monoclinic MgZnNi4O8 (C2/m)
functional: r2SCAN+U
field gradient Vzz (Mg): -1.06 ×10²¹ V/m²
field gradient's asymmetry (Mg): 0.88
quadrupole coupling size (Mg): 5.09 MHz
highest NQR line (Mg): 1.37 MHz
field gradient Vzz (Zn): 3.10 ×10²¹ V/m²
field gradient's asymmetry (Zn): 0.77

tetragonal Ba3In2O5Cl2 (I4/mmm)
functional: r2SCAN shifted to the HSE06 gap
onset of direct absorption at 1 per μm: 3.87 eV
calculated onset above band gap: 0.94 eV
onset of direct absorption at 10 per μm: 5.13 eV
direct absorption at 589 nm: 0.00 per μm
efficiency of an ideal solar cell 0.5 μm thick by direct absorption: 0.1 %

C24H30N8O6S2 (P-1)
functional: r2SCAN+rVV10
field gradient Vzz (S): -1.40 ×10²¹ V/m²
field gradient's asymmetry (S): 0.34
quadrupole coupling size (S): 2.34 MHz
highest NQR line (S): 1.19 MHz

monoclinic TaMoO5 (C2/c)
functional: r2SCAN+U
magnetisation: 0.14 T

monoclinic Na3Sc2SbS6 (C2/m)
functional: r2SCAN + spin-orbit coupling
valence spin splitting: 0.00 meV
valence spin splitting coefficient α: 0.00 eV Å
conduction spin splitting: 0.00 meV
conduction spin splitting coefficient α: 0.00 eV Å

KTlCuBr4 (P21/m)
functional: r2SCAN+rVV10
mean electron effective mass: 1.80 electron masses

IrAl1−xScx (x = 0.767) (Pm-3m), statistically disordered mixed crystal
functional: r2SCAN
mixing energy: 16.4 meV/atom
interaction parameter: 0.183 eV per shared site
density: 12.25 g/cm³
volume above Vegard's law: 0.0 %

orthorhombic Ba4TeSe3 (Pmmm), p-type carriers
functional: r2SCAN + spin-orbit coupling
Seebeck coefficient at 600 K (doping 1e+18 per cm³): 634 μV/K
Seebeck coefficient at 600 K (doping 1e+19 per cm³): 437 μV/K
Seebeck coefficient at 600 K (doping 1e+20 per cm³): 252 μV/K
Seebeck coefficient at 600 K (doping 1e+21 per cm³): 102 μV/K